Computed values

BaRh3Ga2 [P6/mmm] was studied in r2SCAN, where its shear modulus equals 62 GPa and its E equals 159 GPa.

Within r2SCAN, Mn6Ga3C2N [C2/m] is found to have an E_f of -0.21 eV atom⁻¹.

MoPt2-type VPt2 [Immm] was studied in r2SCAN, where its mean on-site interatomic force constant (IFC) for V equals 139 N/m and its mean on-site interatomic force constant (IFC) for Pt equals 198 N/m.

InGa3P3Sb [P3m1] was studied in r²SCAN+rVV10, where its average volume per atom equals 23.4 Å³ per atom.

Within HSE06, C24H18N6 [P-1] is found to have a theoretical direct gap Eg^dir of 0.53 eV, a theoretical SOC-corrected band gap of 0.49 eV and a theoretical lowest direct bandgap including spin-orbit interaction of 0.53 eV.

S on Si's site next to interstitial O in diamond cubic Si [Fd-3m] was studied in r2SCAN, where its E_bind (positive = bound) for S(Si)[2+] + O(i)[0] ⇌ (S(Si)–O(i))[2+] equals 0.43 eV, its E_bind (positive = bound) for S(Si)[+] + O(i)[0] ⇌ (S(Si)–O(i))[+] equals 0.46 eV and its E_bind (positive = bound) for S(Si)[0] + O(i)[0] ⇌ (S(Si)–O(i))[0] equals 0.41 eV.

Within r2SCAN, Cd2Sb2O7 [Fd-3m] (evaluated at temperature T = 300 K) is found to have a frequency ω at which the normalized cumulative κL reaches 50% of 53 cm-1 and a frequency ω at which the normalized cumulative κL reaches 90% of 216 cm-1.

Ag4Zn3Ga [P4/mmm] was studied in r2SCAN, where its bare Drude plasma energy equals 8.18 eV, its lowest bare plasma energy over all polarisations equals 7.67 eV, its lowest volume plasmon energy Ep equals 10.72 eV, its negative of the ratio of the real to the imaginary part of the permittivity at 633 nm equals 1.3, its opaque-surface solar absorptance α_sol equals 20 % and its VLT (10 nm film) equals 25 %.